Compound  Space group  Case  measured  Functional  Remark  Result
CsKAgF6  C2  -  -  r2SCAN  -  electron effective mass 33.00 m_0
Mg2TaN2  #194  -  -  r2SCAN+rVV10  -  average volume per atom 12.4 Å³/atom
SrAg6F8  #148  Cl_F center (7-fold site), 1 of 24 replaced  -  HSE06  doubtful: it includes the strain energy of another functional's geometry  ΔE_sub 1.20 eV
Sb2(SO4)3  #14  V_O center, Wyckoff 4e, x = 0.21, y = 0.06, z = 0.07  -  r2SCAN with HSE06 band edges  further charges may be stable  zero-phonon line for electron capture in charge state +2 3.25 eV; classical activation energy for non-radiative electron capture by a centre of charge +2 0.00 eV
Ni3PdSi4  P21/m  (012) surface, ending in 4 Si over Ni3Pd  -  r2SCAN  -  workfunction 4.78 eV
BaAg2Se2  #164  -  -  r2SCAN+rVV10  -  splitting of the top two valence bands 0.00 eV
wurtzite BeO  P63mc  -  density 3000 kg/m³, or 3 g/cm³ (300 K), cohesive energy 1175 kJ/mol (atomization energy of the solid)  r2SCAN  -  D_calc 3.03 g/cc; E_hull (compound itself excluded from the hull) -2964 meV/atom; cohesive energy Ec 6.30 eV per atom
K2Sc2SnS6  #12  for T = 600 K  -  r2SCAN+rVV10  -  wavenumber below which modes carry 50% of the heat in a polycrystal with 100 nm grains 59 cm-1; wavenumber below which modes carry 90% of the heat in a polycrystal with 100 nm grains 246 cm-1
monoclinic perovskite LaVO3  -  -  -  r2SCAN+U  -  root mean square displacement (RMSD) of O along the crystallographic a axis at 298 K 0.083 Å; rms vibrational amplitude of O in the b direction at 298 K 0.088 Å; O c-axis RMS displacement at 298 K 0.083 Å
In2Te3  #9  -  -  r2SCAN+rVV10  -  In 5s electron count per atom (filled states) 1.1; DOS-weighted average of E − E_VBM over occupied In 5s states -6.21 eV; In 5p electron count per atom (filled states) 1.7; Te 5s electron count per atom (filled states) 1.7; DOS-weighted average of E − E_VBM over occupied Te 5s states -11.02 eV; Te 5p electron count per atom (filled states) 4.3
Zn2SnSiN4  Pc  -  -  r2SCAN  -  D_calc 5.88 g/cc; E_hull (compound itself excluded from the hull) 12 meV/atom; cohesive energy Ec 4.27 eV per atom
CaFeTaO5  #15  -  -  r2SCAN+U  elastically unstable  elastic constant C44 5.7 GPa; elastic constant C55 79.9 GPa; elastic constant C66 -26.7 GPa; elastic constant C15 45.3 GPa; elastic constant C25 4.2 GPa; elastic constant C35 -15.6 GPa